Calculated properties

non-crystalline Al0.9Sc0.1O0.965N0.357 / r²SCAN+rVV10 (remark: a learned potential made the glass) / Cahill-Pohl minimum thermal conductivity at room temperature 1.4 W/mK / κ_min (Cahill-Pohl, high-T limit) 2.0 W/mK / longitudinal sound velocity 8.33 km/s / shear wave speed 4.57 km/s